Simulation summary

Q: What does r²SCAN give for CuCaSb (P63/mmc)?
A: The volume of the unit cell is 140.1 Å³ and the number of atoms in the cell is 6.

Q: What does LDA+U give for Sc3Sn (Pm-3m)?
A: The volume of the unit cell is 84.20 Å³ and the number of formula units Z is 1.

Q: What does optPBE-vdW give for MgZrO3 (Imma)?
A: The cell volume V (20 atoms) is 242.4 Å³.

Q: What does PET-OMAD-S (machine-learned potential) give for Ta4Ru2C3N3 (P-62m)?
A: The unit-cell volume (12 atoms) is 125.7 Å³.

Task: estimate the r²SCAN+rVV10 result for Si2CN4 (Aea2).
Answer: cell volume (28 atoms) 366.4 Å³

Task: estimate the r²SCAN result for Hg2O (Pn-3m).
Answer: conventional cell volume 140.0 Å³ and number of formula units Z 2

Q: What does r²SCAN give for kagome-staircase V2Mn3O8?
A: The unit-cell volume is 605.3 Å³, the number of atoms in the cell is 52 and the volume per atom is 11.64 Å³.

Q: What does LDA give for Ti2Ge (Fd-3m)?
A: The volume of the unit cell (Z = 16) is 811.9 Å³.

Q: What does MACE-MPA-0 (machine-learned potential) give for WPtCd (P4/nmm)?
A: The unit cell volume (Z = 2) is 102.3 Å³.

Q: What does GGA-PBEsol give for AuCdP (P63/mmc)?
A: The cell volume is 115.7 Å³, the number of formula units Z is 2 and the volume per atom is 19.29 Å³.

Task: estimate the r²SCAN result for InCu5Ti2 (R-3m).
Answer: unit-cell volume (hexagonal axes) 329.8 Å³ and number of atoms in the cell 24

Task: estimate the GGA-PBEsol result for GaAlIn2O6 (R3).
Answer: cell volume V (hexagonal axes) 330.0 Å³ and number of formula units Z 3

Q: What does r²SCAN give for TaW3C (P4/mmm)?
A: The cell volume V (Z = 1) is 71.90 Å³.

Q: What does r²SCAN give for chalcopyrite AlAgSe2?
A: The unit cell volume is 393.8 Å³ and the number of atoms in the cell is 16.

Q: What does MACE-MPA-0 (machine-learned potential) give for Y2S3 (Pnma)?
A: The conventional cell volume is 437.2 Å³ and the number of formula units Z is 4.

Task: estimate the r²SCAN result for Tl5KS3 (Cm).
Answer: volume of the conventional unit cell 559.4 Å³ and number of formula units Z 2

Q: What does HSEsol give for Zn2CdMgTe4 (I-42m)?
A: The unit-cell volume is 490.4 Å³, the number of formula units Z is 2 and the volume per atom is 30.65 Å³.

Q: What does r²SCAN+rVV10 give for SiP2 (Pmc21)?
A: The unit cell volume (12 atoms) is 256.0 Å³ and the volume per atom is 21.33 Å³.

Q: What does MACE-MPA-0 (machine-learned potential) give for Cu4MgO5 (R3m)?
A: The volume of the conventional unit cell (hexagonal axes) is 352.9 Å³, the number of atoms in the cell is 30 and the volume per atom is 11.76 Å³.

Task: estimate the r²SCAN result for Y2AsS (R-3m).
Answer: cell volume (hexagonal axes) 275.2 Å³, number of formula units Z 3 and volume per atom 22.93 Å³

Q: What does GGA-PBEsol give for Al2CoRh2MnTi2 (P-4m2)?
A: The unit cell volume is 103.5 Å³ and the number of formula units Z is 1.

Task: estimate the SevenNet-0 (machine-learned potential) result for GaAlN2 (P4/mmm).
Answer: volume of the unit cell 36.04 Å³ and number of formula units Z 1

Q: What does r²SCAN give for TiNb2Ge (P42/mmc)?
A: The conventional cell volume is 133.8 Å³ and the number of formula units Z is 2.

Task: estimate the r²SCAN+rVV10 result for Zn3Mg2S3Te2 (R3m).
Answer: conventional cell volume (hexagonal axes) 723.9 Å³ and number of formula units Z 3

Q: What does GGA-PBE give for RbAuI3 (C2/m)?
A: The conventional cell volume (Z = 4) is 891.0 Å³.

Q: What does HSE give for In8Pb2AsP3 (Pm)?
A: The cell volume is 352.1 Å³, the number of atoms in the cell is 14 and the volume per atom is 25.15 Å³.

Task: estimate the LDA result for Pb3CGe2 (I-4m2).
Answer: volume of the unit cell (Z = 2) 320.4 Å³ and volume per atom 26.70 Å³

Q: What does PET-OMAD-S (machine-learned potential) give for Al2Ir3Ta (P4/mmm)?
A: The unit-cell volume (6 atoms) is 84.70 Å³.

Q: What does GGA-PBE give for Hg4Fe9Sm (I4/mcm)?
A: The unit cell volume (Z = 4) is 915.6 Å³ and the volume per atom is 16.35 Å³.

Q: What does GGA-PBEsol give for D019 Ti3In (P63/mmc)?
A: The unit cell volume (8 atoms) is 139.7 Å³.

Task: estimate the PBE+U result for CoTlAsO4 (C2/c).
Answer: unit cell volume 1022 Å³ and number of atoms in the cell 56

Q: What does GGA-PBEsol give for InAg2 (Pnma)?
A: The unit cell volume is 218.9 Å³ and the number of atoms in the cell is 12.